| Formula | Symmetry | System | Theory | Remark | Result |
|---|---|---|---|---|---|
| CrRh3Zn2 | Cmmm | - | r²SCAN | - | K_0 201 GPa |
| Pd8InSn2 | C2/m, no. 12 | - | r²SCAN | - | average Bader volume of Pd 16.7 Å^3; average Bader volume of In 15.3 Å^3; average Bader volume of Sn 15.7 Å^3 |
| Sr4Bi2S | Cmce, no. 64 | - | HSE06+SOC | - | undoped Seebeck coefficient at 300 K in the density-of-states scattering model -965 uV/K; undoped Seebeck coefficient at 600 K in the density-of-states scattering model -527 uV/K; undoped Seebeck coefficient at 900 K in the density-of-states scattering model -357 uV/K |
| Sr2Ca2Bi2Se | I4/mmm | at 4 GPa | ωB97X | - | computed energy band gap 4.73 eV |
| TlScPuBr6 | P-31c, no. 163 | - | r2SCAN+U | - | absolute local spin moment on Sc including SOC 0.23 μB; absolute local spin moment on Pu including SOC 5.20 μB; net spin magnetic moment including spin–orbit interaction 5.86 μB per formula unit |
| SrPt2GaGe | P4/nmm | - | r²SCAN | - | distance between the nearest platinum and germanium atoms 2.52 angstrom; distance between the nearest platinum and gallium atoms 2.57 angstrom; distance between the nearest strontium and platinum atoms 3.33 angstrom |
| Mg5Rh3 | Cmmm, no. 65 | - | r²SCAN | - | ΔH_f -0.41 eV per atom |
| AsTe2 | P2_1/c, no. 14 | temperature: 900, bands: hse06, carriers: electrons, doping: 19 | strained cells' levels (r2SCAN, without spin-orbit coupling) | - | electron deformation potential 1.9 eV |
| P63/mmc Cd(0001) on Immm Sr2PdO3(001) | - | - | r2SCAN+rVV10 with HSE06 band edges | this method failed a lab check: a barrier's change between two metals on one substrate | n-type Schottky barrier height 0.49 eV; p-type Schottky barrier height 1.54 eV |
| Cs4RbNp3O12 | I4/mmm, no. 139 | - | r2SCAN+U | - | maximum integrated spin magnetization within an atomic sphere 0.89 μB; avg. spin splitting (VBM − 1 eV to VBM) 0.018 eV; mean spin splitting ⟨ΔE_s⟩ of the empty bands (lowest 1 eV) 0.029 eV; min E(other magnetic orders) − min E(altermagnetic orders) 0.0 meV per magnetic atom |
| LiCuAl2Se4 | I-4, no. 82 | - | PET-MAD-S 1.6 (machine-learned potential) | - | single-crystal elastic constant C44 33.86 GPa; Hill-averaged Poisson ratio 0.293; longitudinal sound velocity v_l (polycrystalline) 4.533 km/s; S-wave velocity of the polycrystalline material 2.452 km/s; Debye temperature derived from elastic moduli 289.4 K |
| InGaPSb(100) | Pmm2, no. 25 | film thickness 14.7 Å | rev-vdW-DF2 | doubtful: it includes the strain energy of another functional's geometry | γ_surf 0.43 J/m2 |
| RbEuO2 | R-3m, no. 166 | - | r²SCAN | may be too low, without LO-TO splitting | highest lattice vibrational frequency 442 1/cm |
| Ba3Cu2Zn2P4 | P-3m1, no. 164 | - | r²SCAN | - | K_0 64 GPa |
| VSb3(PO4)6 | P1, no. 1 | - | r2SCAN+U | - | rigidity modulus 49.4 GPa; Young's modulus E 119 GPa; Poisson coefficient 0.21; crystal density 3.68 g/cc; inverse volume compressibility 67.5 GPa; Ranganathan–Ostoja-Starzewski anisotropy index 0.51 |
| In3AlAs2Sb2 | Cmm2 | - | BEEF-vdW | - | shear modulus (VRH average) 22.43 GPa; polycrystalline Young's modulus (Hill) 57.21 GPa; Hill-averaged Poisson ratio 0.275; H_V (empirical estimate) 3.386 GPa; longitudinal sound velocity v_l (polycrystalline) 3.812 km/s; S-wave velocity of the polycrystalline material 2.123 km/s |
| ScTaRu2 | P4/mmm, no. 123 | - | r²SCAN | - | plasma frequency 4.44 eV; Fermi velocity v_F (rms) 7.92 ×10⁵ m/s; ρ·λ 20.1 ×10⁻¹⁶ Ω m²; lowest Drude plasma frequency 4.30 eV; Drude plasma energy (maximum over directions) 4.70 eV; resistivity scaling figure of merit ρλ for the best axis 18.2 ×10⁻¹⁶ Ω m² |
| Ga4GeO7 | Pmn21 | - | r²SCAN | - | magnetic moment per atom 0.00 μB/atom |
| Pd7In3 | C2/m | (010) surface, 8.2 Å film | HSE | doubtful: it includes the strain energy of another functional's geometry | γ_surf 1.34 J/m2 |
| SrCaSi | P4/nmm | - | r2SCAN shifted to the HSE06 gap | - | computed optical absorption onset relative to E_g 0.25 eV; direct absorption onset at α = 10 μm⁻¹ 1.49 eV; linear absorption coefficient (direct transitions, 589 nm) 31 per μm; ideal solar cell efficiency η (thickness L = 0.5 μm, direct absorption) 22.7 % |
| Hf4Si3Ge | Pmm2, no. 25 | - | MS-B86bl | - | volume per atom 20.1 A^3/atom |
| Sr2TmBiO6 | R-3, no. 148 | - | r2SCAN shifted to the HSE06 gap | - | index of refraction at 589 nm for light polarized perpendicular to the c-axis 2.03; c-axis refractive index at 589 nm 2.01 |
| Tm2(C2O4)3·6H2O(-121) | P-1, no. 2 | top layer TmC2O6H5, then CO3H, from the bulk band edges | r2SCAN+rVV10 | 4f levels left out | surface ionization potential (IP) 7.45 eV |
| ZnSb | P21/c | - | r2SCAN+rVV10 | - | ⟨q_Bader⟩(Zn) 0.30 e; ⟨q_Bader⟩(Sb) -0.30 e |